Calculated properties

Q: What does r²SCAN give for HgZn3O4 (Pmn21) (T/K = 300)?
A: The size of cubic forces relative to harmonic forces in per cent for classical thermal motion is 24, the percentage share of four-phonon interactions in the scattering of heat-conducting phonons is 20 and the Wigner coherence term as a percentage of total κL is 5.

Task: estimate the r2SCAN shifted to the HSE06 gap result for RaYbSi4N7 (P63mc).
Answer: ordinary refractive index at 589 nm 2.08 and refractive index for 589 nm light polarised parallel to the c-axis 2.07

Task: estimate the SevenNet-0+D3(BJ) (machine-learned potential) result for OsRuFe2P8 (C2/m) (+1% [001] uniaxial strain) (remark: without LO-TO splitting).
Answer: highest phonon wavenumber at q = 0 (without LO–TO splitting) 425 1/cm

Q: What does r2SCAN+rVV10 give for melt-quenched amorphous Si0.62Mg0.17Y0.11Al0.1O0.59N0.75 (remark: a learned potential made the glass)?
A: The electronic dielectric constant εel is 3.54 and the static relative permittivity is 10.1.

Task: estimate the r2SCAN with HSE06 band edges result for the point defect V_Nb in Ba2GaNbO6 (Fm-3m).
Answer: (-2/0) transition level above the valence band 1.86 eV, (-2/0) transition level below the conduction band 2.95 eV, (-5/-2) transition level above the valence band 1.86 eV and (-5/-2) transition level below the conduction band 2.95 eV

Q: What does r²SCAN give for Zr3Al2N (P4132)?
A: The Zr atomic magnetic moment μ(Zr) is 0.07 μ_B.

Task: estimate the r²SCAN result for lithium orthoantimonate (P2/c) (T/K = 300).
Answer: size of cubic forces relative to harmonic forces in per cent for classical thermal motion 15, percentage share of four-phonon interactions in the scattering of heat-conducting phonons 9 and Wigner coherence term as a percentage of total κL 11

Task: estimate the r2SCAN+rVV10 result for a disordered solid solution of Mn0.5Pb0.5Se (Fm-3m).
Answer: E_form -0.72 eV per atom

Task: estimate the r2SCAN+rVV10 result for LaAsSe (Pnma).
Answer: ε2^inter(0.5 eV) 11, ε2^inter(0.75 eV) 7.7, ε2^inter(1 eV) 6.8, ε2^inter(1.25 eV) 7.5, ε2^inter(1.5 eV) 7.9 and ε2^inter(2 eV) 7.5

Task: estimate the r²SCAN result for Sc4RhPt2 (R-3m).
Answer: optical dielectric constant (real part, 633 nm) -3.3 and imaginary part of the dielectric function at 633 nm 14

Task: estimate the revTPSS result for barium silicide (P6/mmm) (-0.5% [11-20] uniaxial strain).
Answer: mean density of states in a window of roughly ±0.2 eV centred on EF 0.570 states/eV per atom, mean carrier speed at the Fermi energy 5.665 10⁵ m/s, strain-induced change in total energy 0.071 meV/atom and uniaxial stress σ (positive in tension) -0.211 GPa

Q: What does r²SCAN give for Ag2FeSnS4 (I-42m)?
A: The magnetic moment per atom is 0.00 μ_B/atom.

Task: estimate the r²SCAN result for AuZn2Ga (P21/m).
Answer: N_5d(EF) of Au in states/(eV·Au atom) 0.057, N_3d(EF) of Zn in states/(eV·Zn atom) 0.006, N_4s(EF) of Ga in states/(eV·Ga atom) 0.072 and N_4p(EF) of Ga in states/(eV·Ga atom) 0.33

Q: What does Stillinger-Weber (force field) give for Cd2Zn4S3Se3 (P3m1)?
A: The bulk modulus B is 72 GPa.

Q: What does r2SCAN with HSE06 band edges give for a Mg/BeTe(110) Schottky contact (remark: this method failed a lab check: a barrier's change between two contacts on one III–V crystal; this method failed a lab check: a barrier's change between two nitrides or other such compounds on Si or Ge)?
A: The Schottky barrier to the conduction band is 1.20 eV and the Schottky barrier to the valence band is 1.21 eV.

Q: What does r2SCAN with HSE06 band edges give for S on P's site in zinc-blende AlP (F-43m) (remark: further charges may be stable)?
A: The (0/+1) donor level above the valence band is 2.24 eV and the (0/+1) donor level below the conduction band is 0.05 eV.